{"formula": "ScBiTe3", "sg": "R3m, no. 160", "case": "freestanding sheet, 1 layer", "xc": "DFT-LDA", "computed minimum vertical band gap [eV]": 1.340}
{"formula": "cubic InSb(110) covered by tetragonal CdSnP2(110)", "xc": "r2SCAN+rVV10 with HSE06 band edges", "VBM of the film relative to the substrate [eV]": -0.349, "CBM of the film relative to the substrate [eV]": 0.761}
{"formula": "Ca5Ge2As6", "sg": "Pbam, no. 55", "xc": "r2SCAN meta-GGA", "elastic stiffness constant C44 [GPa]": 29.9, "elastic stiffness constant C55 [GPa]": 18.6, "elastic stiffness constant C66 [GPa]": 40.8}
{"formula": "4M-YSeF", "xc": "r2SCAN meta-GGA", "average frequency weighted by the Y partial VDOS [cm^-1]": 156, "average frequency weighted by the Se partial VDOS [cm^-1]": 138, "average frequency weighted by the F partial VDOS [cm^-1]": 278}
{"formula": "Hf4RhZn", "sg": "P4/mmm, no. 123", "case": "+2% biaxial strain in the (001) plane", "xc": "r2SCAN meta-GGA", "computed band gap [eV]": 0.00}
{"formula": "W", "sg": "P6/mmm, no. 191", "xc": "AM05", "lowest Γ-point phonon frequency excluding acoustic modes (imaginary reported as negative) [cm^-1]": -213.9}
{"formula": "trigonal SrMg2N2(10-11) covered by orthorhombic Ba2ZnBi2(010)", "xc": "r2SCAN+rVV10 with HSE06 band edges", "VBM of the film relative to the substrate [eV]": 1.14, "CBM of the film relative to the substrate [eV]": -1.78}
{"formula": "KNd2CuS4", "sg": "Cmcm", "case": "(001) surface, ending in S over Nd, from the bulk band edges", "xc": "r2SCAN meta-GGA", "remark": "4f levels left out", "E_vac − E_CBM [eV]": 4.06}
{"formula": "K3SbS4", "sg": "Cmc21", "xc": "r2SCAN meta-GGA", "mean optical dielectric constant": 3.70, "isotropic average of the static dielectric tensor": 7.0, "average polar optical phonon energy ħω_po [meV]": 24, "⟨ħω_ph⟩ [meV]": 21}
{"formula": "Cu2ZnSiSe3S", "sg": "Cm, no. 8", "xc": "r2SCAN meta-GGA", "elastic stiffness constant C44 [GPa]": 44.0, "elastic stiffness constant C55 [GPa]": 45.8, "elastic stiffness constant C66 [GPa]": 21.0, "elastic stiffness constant C15 [GPa]": -0.4, "elastic stiffness constant C25 [GPa]": -0.5, "elastic stiffness constant C35 [GPa]": -0.7}
{"formula": "CaIrZn", "sg": "C2/m, no. 12", "xc": "r2SCAN meta-GGA", "Ir–Ir nearest-neighbor distance [Å]": 2.45, "minimum iridium–zinc bond distance d_min [Å]": 2.50, "minimum calcium–iridium bond distance d_min [Å]": 3.04}
{"formula": "MgHgSeS", "sg": "R3m, no. 160", "xc": "self-consistent phonons (a learned potential corrected by r2SCAN+rVV10, on DFT's structure as the potential relaxed it when warm)", "dynamical stabilization temperature (SCPH, r2SCAN-corrected potential) [K]": 0.0, "anharmonicity score at room temperature for classical nuclei from SCPH with an r²SCAN-corrected ML potential": 0.32, "static ω of the softest cell-doubling phonon (T = 300 K, SCPH, r²SCAN-corrected ML potential) [cm^-1]": 13, "lowest static optical phonon frequency at Γ (SCPH, r²SCAN-corrected potential, 300 K) [cm^-1]": 39, "static frequency of the lowest zone-center optical phonon, if polar, at room temperature (SCPH, r2SCAN-corrected potential) [cm^-1]": 39, "SCPH lowest static phonon frequency of the superlattice at room temperature with an interatomic potential corrected to the r2SCAN level [cm^-1]": 13}